Q: What does DFT (PBEsol) give for MnCo [P6̄m2]?
A: The volume of the unit cell (Z = 1) is 20.01 Å³.

Task: estimate the Stillinger-Weber (force field) result for Cd2HgSeTe2 [P3m1].
Answer: volume of the unit cell 190.2 Å³ and number of atoms in the cell 6

Q: What does DFT (PBEsol) give for La₂CdZnBi₂O₂ [P4̄m2]?
A: The volume of the unit cell (8 atoms) is 178.7 Å³ and the volume per atom is 22.33 Å³.

Task: estimate the r²SCAN+rVV10 result for CaCd₂As₂ [P3̄m1].
Answer: volume of the unit cell (Z = 1) 119.2 Å³